MnRu₂Sb (manganese ruthenium antimonide) (Fm3̄m, no. 225); HSE06 (remark: other calculations of this phase find no net moment); total magnetic moment 4.21 μB/formula unit
MnPbO₄ (manganese lead oxide) (Cmmm, no. 65); mBJ (remark: another spin order may be lower); magnetic moment 3.0 μB/formula unit
EuIrGe₃ (europium iridium germanide) (I4mm, no. 107); PBEsol (remark: other calculations of this phase find no net moment); magnetic moment per formula unit 6.71 μB
Na₂CoF₆ (sodium cobalt fluoride) (P4₂/mnm, no. 136); PBE+U; magnetic moment 0.00 μB/formula unit
NaMnP (P4/nmm); PBE (remark: other calculations of this phase find no net moment); magnetic moment 1.39 μB per formula unit
barium zinc fluoride (BaZnF₄) (Cmc2₁, no. 36); r2SCAN; net magnetic moment 0.00 μB per formula unit
titanium tritelluride (TiTe₃) (P2₁/m, no. 11); r2SCAN+rVV10; net magnetic moment 0.00 μB per formula unit
RbNaO (P4/nmm); rev-vdW-DF2; magnetic moment 0.00 μB/formula unit
Co-Cu compound CoCu (P2/m, no. 10); PBEsol (remark: another spin order may be lower); net moment per formula unit 1.63 μB
FePdB2 (Amm2); PBE (remark: another spin order may be lower); total magnetic moment per formula unit 1.48 μB
TiSbTe4 (C2/m); r2SCAN+rVV10 (remark: the magnetic order is undecided); magnetic moment 0.05 μB per formula unit
Ga₂BiSb (gallium bismuth antimonide) (I4̄2d, no. 122); r2SCAN+rVV10; total magnetic moment 0.00 μB/formula unit